Simulation summary

Formula; Symmetry; Method; Remark; Result
Ca2Pd5Zn12; Cm; DFT (r2SCAN); -; volume of the unit cell (38 atoms) 606.9 Å³
ordered OsGe0.25Si0.75; R3, No. 146; r²SCAN+rVV10; -; volume of the unit cell (hexagonal axes, 24 atoms) 328.3 Å³
NbIr; P4/mmm, No. 123; r²SCAN0; -; "volume of the unit cell (2 atoms) 31.10 Å³; volume per atom 15.55 Å³"
AlVO4; Cmm2, No. 35; r²SCAN+rVV10; -; "volume of the unit cell (Z = 2) 112.0 Å³; volume per atom 9.330 Å³"
Ga3Al2PSb4; R3m; DFT (LDA); -; "volume of the unit cell (hexagonal axes) 791.6 Å³; number of formula units Z 3"
Ba2ScSbO6; Fm-3m; DFT-PBEsol; -; "volume of the unit cell 548.3 Å³; number of formula units Z 4"
La4SeO; Cm, No. 8; DFT (r2SCAN); -; "volume of the unit cell 738.5 Å³; number of formula units Z 4; volume per atom 30.77 Å³"
scheelite SrWO4; I4_1/a, No. 88; DFT (r2SCAN); -; volume of the unit cell (Z = 4) 352.1 Å³
NaBaZrBiO6; P4_2/mmc, No. 131; MACE-MPA-0 (machine-learned potential); -; "volume of the unit cell 302.6 Å³; number of atoms in the cell 20"
ordered In0.8Al0.2As0.6Sb0.4; Imm2, No. 44; HISS; -; "volume of the unit cell 584.8 Å³; number of atoms in the cell 20"
ScHfZn2; P4/mmm; DFT (r2SCAN); -; volume of the unit cell (4 atoms) 72.01 Å³
BaTi2SnO6; Fm-3m; SevenNet-0 (machine-learned potential); -; "volume of the unit cell 509.0 Å³; number of atoms in the cell 40"
Li2CdSiSe4; I-42m; rev-vdW-DF2; -; volume of the unit cell (16 atoms) 383.5 Å³
AgAlZr2O6; Pmm2, No. 25; SevenNet-l3i5+D3(BJ) (machine-learned potential); -; volume of the unit cell (Z = 1) 134.8 Å³
SnGe2SiTe8; P-4; MACE-MPA-0+D3(BJ) (machine-learned potential); -; "volume of the unit cell (12 atoms) 392.6 Å³; volume per atom 32.71 Å³"
NaTbCdTe3; Cmcm, No. 63; r²SCAN+rVV10; -; "volume of the unit cell 755.0 Å³; number of atoms in the cell 24"
TiSnTe6; C2/m, No. 12; r²SCAN+rVV10; -; "volume of the unit cell 995.5 Å³; number of atoms in the cell 32"
Nb4Ga2C; Fd-3m, No. 227; DFT (r2SCAN); -; "volume of the unit cell 1699 Å³; number of atoms in the cell 112"
In5GaAsP3Sb2; P1, No. 1; MACE-MPA-0+D3(BJ) (machine-learned potential); -; volume of the unit cell (12 atoms) 336.6 Å³
NaCl-type ScP; -; DFT (LDA); -; "volume of the unit cell (Z = 4) 141.4 Å³; volume per atom 17.67 Å³"
Lu2Cu2In; P4/mbm; DFT-PBEsol; -; "volume of the unit cell 192.2 Å³; number of atoms in the cell 10; volume per atom 19.22 Å³"
Na3Sc2Pb3; P63/mcm; DFT (r2SCAN); -; "volume of the unit cell 440.6 Å³; number of formula units Z 2; volume per atom 27.54 Å³"
K2AgClF6; P-1, No. 2; DFT (r2SCAN); -; "volume of the unit cell (10 atoms) 194.3 Å³; volume per atom 19.43 Å³"
ZnTlGaO4; R3m, No. 160; DFT-PBE; -; "volume of the unit cell (hexagonal axes, Z = 3) 267.8 Å³; volume per atom 12.75 Å³"
In2Sn; C2/m, No. 12; hybrid DFT (HSE06); doubtful: it relaxed to a cell whose proportions differ from the given one's by over 8%; "volume of the unit cell 322.0 Å³; number of formula units Z 4; volume per atom 26.84 Å³"
CuP2; P2_1/c, No. 14; DFT-PBEsol; -; "volume of the unit cell (Z = 4) 187.6 Å³; volume per atom 15.63 Å³"
Sc2Ni4BCSi2; Amm2, No. 38; DFT-PBEsol; -; "volume of the unit cell 227.8 Å³; number of formula units Z 2"
spinel CdCr2S4; Fd-3m, No. 227; DFT (r2SCAN); -; volume of the unit cell (56 atoms) 1088 Å³
Sc2Ni2N3Cl3; P-6m2, No. 187; SevenNet-l3i5 (machine-learned potential); -; "volume of the unit cell 152.7 Å³; number of formula units Z 1"
YAuAgGa; Imm2, No. 44; hybrid DFT (HSE06); -; "volume of the unit cell 157.5 Å³; number of formula units Z 2"
B1 MnO; -; RPBE; -; volume of the unit cell (Z = 4) 90.48 Å³
BiAsO4; I-4; MACE-MPA-0 (machine-learned potential); -; volume of the unit cell (Z = 2) 280.8 Å³